Formula  Space group  System  Theory  Median speed of heat-carrying phonons along the highest-κ direction [km/s]  Median heat-carrier lifetime in the most thermally conductive direction [ps]
RhPS4  P-1, No. 2  absolute temperature 600 K  r²SCAN+rVV10  4.2  5.3